First-principles data

Task: estimate the a thermal average over PBEsol's bands (fitted to HSE06's, with spin-orbit coupling) result for MgZn3Te4 (space group I-42m) (carriers: holes).
Answer: m*h,cond (HSE06 bands) 0.579 m0